Simulation summary

[DFT (r2SCAN)] full-Heusler MnCo2Al: total magnetic moment per formula unit = 4.14 μB
[DFT-PBEsol] Li3ZrP2 (No. 164): magnetic moment per formula unit = 0.00 μB
[r2SCAN+D4] Y2NI2F (No. 49): total magnetic moment = 0.00 μB per formula unit
[hybrid DFT (HSE06)] LiLa7Ni8O16(O2)8 (No. 1) (remark: the magnetic order is undecided): net magnetic moment = 0.00 μB per formula unit
[r2SCAN+rVV10] C13H14Cl2CoN2 (No. 44): magnetic moment = 0.00 μB/formula unit
[DFT (r2SCAN)] YPd4Cu (No. 139): total spin moment = 0.00 μB/formula unit
[rev-vdW-DF2+SOC] B2 ZrCo (No. 221) (remark: not the ground state): total spin moment = 0.54 μB per formula unit
[DFT (r2SCAN)] LaPtSn (No. 189): net magnetic moment = 0.00 μB per formula unit
[r2SCAN+rVV10] K2FeInO4 (No. 82): net moment m per formula unit = 0.00 μ_B
[DFT (r2SCAN)] Li2ReO3 (C2/m): total magnetic moment = 0.00 μB/formula unit
[DFT (r2SCAN)] K2Cd2SnP (No. 51): net moment per formula unit = 0.00 μB
[DFT (r2SCAN)] MgTaO (No. 12): total magnetic moment = 0.00 μB per formula unit
[LAK] TiReSe4 (P-6m2) (remark: another spin order may be lower): net magnetic moment = 1.00 μB per formula unit
[DFT (r2SCAN)] Zn16O15Se (No. 8): net moment m per formula unit = 0.00 μ_B
[DFT (r2SCAN)] Ba2Co3O5 (Immm): net moment m per formula unit = 0.02 μ_B
[DFT (r2SCAN)] CrB2C2 (Pnnm): total spin moment = 0.00 μB per formula unit